Formula & Symmetry & Method & Volume of the conventional unit cell [Å³] & Number of formula units Z \\
\hline
Bi$_3$O$_4$I & P4/mmm & LAK & 161.9 & 1 \\
KNa$_2$Cl$_3$ & Immm & DFT (PBE) & 315.0 & 2 \\